Compound & Space group & Theory & Result \\
\hline
Ga2O3 & R3m & r²SCAN & 4s orbital population per Ga atom (occupied states) 0.5; Ga 4s-band center vs. VBM (occupied states) -5.59 eV; 4p orbital population per Ga atom (occupied states) 0.7; Ga 4p-band center vs. VBM (occupied states) -3.43 eV; 2p orbital population per O atom (occupied states) 4.9; O 2p-band center vs. VBM (occupied states) -2.45 eV \\
Sc3CoIn3Ge2 & P-62m & r²SCAN & 3d orbital population per Sc atom (occupied states) 1.9; EF-referenced center of mass of the occupied Sc 3d partial DOS -2.13 eV; 3d orbital population per Co atom (occupied states) 8.0; EF-referenced center of mass of the occupied Co 3d partial DOS -1.77 eV; 5s orbital population per In atom (occupied states) 1.1; EF-referenced center of mass of the occupied In 5s partial DOS -6.66 eV \\
RaPdF4 & Cmc21 & r²SCAN & 4d orbital population per Pd atom (occupied states) 8.3; Pd 4d-band center vs. VBM (occupied states) -1.77 eV; 2p orbital population per F atom (occupied states) 5.7; F 2p-band center vs. VBM (occupied states) -3.68 eV \\
Ti3BO & Cmcm & r²SCAN & 3d orbital population per Ti atom (occupied states) 2.8; EF-referenced center of mass of the occupied Ti 3d partial DOS -1.90 eV; 2p orbital population per B atom (occupied states) 2.8; EF-referenced center of mass of the occupied B 2p partial DOS -2.48 eV; 2p orbital population per O atom (occupied states) 4.9; EF-referenced center of mass of the occupied O 2p partial DOS -7.40 eV \\
C10H24CoN2O16S2 & P-1 & r2SCAN+U+rVV10 & 2p orbital population per C atom (occupied states) 2.6; C 2p-band center vs. VBM (occupied states) -5.25 eV; 2p orbital population per O atom (occupied states) 4.9; O 2p-band center vs. VBM (occupied states) -3.96 eV; 3p orbital population per S atom (occupied states) 1.3; S 3p-band center vs. VBM (occupied states) -6.89 eV \\
NaAuPo & Pnma & r2SCAN+rVV10 & 5d orbital population per Au atom (occupied states) 9.7; Au 5d-band center vs. VBM (occupied states) -3.60 eV; 6p orbital population per Po atom (occupied states) 4.7; Po 6p-band center vs. VBM (occupied states) -1.92 eV \\
HfGe & Cmcm & r²SCAN & 5d orbital population per Hf atom (occupied states) 3.2; EF-referenced center of mass of the occupied Hf 5d partial DOS -2.81 eV; 4s orbital population per Ge atom (occupied states) 1.2; EF-referenced center of mass of the occupied Ge 4s partial DOS -9.90 eV; 4p orbital population per Ge atom (occupied states) 2.9; EF-referenced center of mass of the occupied Ge 4p partial DOS -4.09 eV \\
C8H10N4O4 & P-1 & r2SCAN+rVV10 & 2p orbital population per N atom (occupied states) 3.5; N 2p-band center vs. VBM (occupied states) -4.32 eV \\
Sc4Pd3Ga16 & P4/mmm & r²SCAN & 4p orbital population per Ga atom (occupied states) 2.1; EF-referenced center of mass of the occupied Ga 4p partial DOS -4.06 eV \\
Cr2Ti3V(PO4)6 & P1 & r2SCAN+U & 3p orbital population per P atom (occupied states) 1.0; P 3p-band center vs. VBM (occupied states) -7.72 eV; 2p orbital population per O atom (occupied states) 5.0; O 2p-band center vs. VBM (occupied states) -5.48 eV \\
Y2RhCu3 & Fmmm & r²SCAN & 4d orbital population per Y atom (occupied states) 2.1; EF-referenced center of mass of the occupied Y 4d partial DOS -2.53 eV; 4d orbital population per Rh atom (occupied states) 8.6; EF-referenced center of mass of the occupied Rh 4d partial DOS -2.28 eV; 3d orbital population per Cu atom (occupied states) 9.7; EF-referenced center of mass of the occupied Cu 3d partial DOS -3.25 eV \\
TiTaNiPt & P4mm & r²SCAN & 5d orbital population per Pt atom (occupied states) 8.9; EF-referenced center of mass of the occupied Pt 5d partial DOS -3.79 eV \\
RuPtAg & P4/nmm & r²SCAN & 4d orbital population per Ru atom (occupied states) 7.1; EF-referenced center of mass of the occupied Ru 4d partial DOS -3.13 eV; 5d orbital population per Pt atom (occupied states) 9.0; EF-referenced center of mass of the occupied Pt 5d partial DOS -3.34 eV; 4d orbital population per Ag atom (occupied states) 9.9; EF-referenced center of mass of the occupied Ag 4d partial DOS -4.64 eV \\
La6Sn2Te3Se & C2/m & r2SCAN+rVV10 & 5p orbital population per Sn atom (occupied states) 3.0; EF-referenced center of mass of the occupied Sn 5p partial DOS -1.34 eV; 5s orbital population per Te atom (occupied states) 1.6; EF-referenced center of mass of the occupied Te 5s partial DOS -11.94 eV; 5p orbital population per Te atom (occupied states) 4.4; EF-referenced center of mass of the occupied Te 5p partial DOS -3.67 eV \\
Ba3Sb2O7 & I4/mmm & r²SCAN & 2p orbital population per O atom (occupied states) 5.1; EF-referenced center of mass of the occupied O 2p partial DOS -4.66 eV \\
Ta2Pt9Al & P4/mmm & r²SCAN & 5d orbital population per Ta atom (occupied states) 3.8; EF-referenced center of mass of the occupied Ta 5d partial DOS -4.75 eV; 5d orbital population per Pt atom (occupied states) 8.9; EF-referenced center of mass of the occupied Pt 5d partial DOS -4.52 eV; 3p orbital population per Al atom (occupied states) 2.2; EF-referenced center of mass of the occupied Al 3p partial DOS -5.36 eV \\
KTl2Sc3F12 & R-3m & r²SCAN & 3d orbital population per Sc atom (occupied states) 1.0; Sc 3d-band center vs. VBM (occupied states) -3.54 eV; 2p orbital population per F atom (occupied states) 5.6; F 2p-band center vs. VBM (occupied states) -2.70 eV \\
RbPt2Te3 & R-3m & r2SCAN+rVV10 & 5p orbital population per Te atom (occupied states) 4.3; Te 5p-band center vs. VBM (occupied states) -3.00 eV \\
Pb2YInS5 & Cmc21 & r2SCAN+rVV10 & 5p orbital population per In atom (occupied states) 1.6; 3p orbital population per S atom (occupied states) 4.7; S 3p-band center vs. VBM (occupied states) -2.01 eV \\
Rb3YSc2Te6 & C2/m & r2SCAN+rVV10 & 4p orbital population per Rb atom (occupied states) 6.0; Rb 4p-band center vs. VBM (occupied states) -11.48 eV; 4d orbital population per Y atom (occupied states) 1.8; 3d orbital population per Sc atom (occupied states) 1.6; 5s orbital population per Te atom (occupied states) 1.8; Te 5s-band center vs. VBM (occupied states) -10.28 eV \\
Sr2Zn2Al & C2/m & r²SCAN & 3d orbital population per Zn atom (occupied states) 10; EF-referenced center of mass of the occupied Zn 3d partial DOS -7.22 eV; 3p orbital population per Al atom (occupied states) 3.4; EF-referenced center of mass of the occupied Al 3p partial DOS -1.71 eV \\
Zr6BiSb & Pm-3 & r²SCAN & 4d orbital population per Zr atom (occupied states) 3.2; EF-referenced center of mass of the occupied Zr 4d partial DOS -1.49 eV; 6s orbital population per Bi atom (occupied states) 1.5; EF-referenced center of mass of the occupied Bi 6s partial DOS -11.88 eV; 6p orbital population per Bi atom (occupied states) 3.5; EF-referenced center of mass of the occupied Bi 6p partial DOS -3.77 eV \\
MnNiAu & Imm2 & r²SCAN & 3d orbital population per Mn atom (occupied states) 5.6; EF-referenced center of mass of the occupied Mn 3d partial DOS -2.92 eV; 3d orbital population per Ni atom (occupied states) 8.9; EF-referenced center of mass of the occupied Ni 3d partial DOS -1.68 eV; 5d orbital population per Au atom (occupied states) 9.7; EF-referenced center of mass of the occupied Au 5d partial DOS -5.11 eV \\
C5H5CoN2S2 & P21/c & r2SCAN+rVV10 & 3d orbital population per Co atom (occupied states) 7.6; Co 3d-band center vs. VBM (occupied states) -1.20 eV; 2p orbital population per C atom (occupied states) 2.8; C 2p-band center vs. VBM (occupied states) -5.02 eV; 2p orbital population per N atom (occupied states) 3.7; N 2p-band center vs. VBM (occupied states) -3.07 eV \\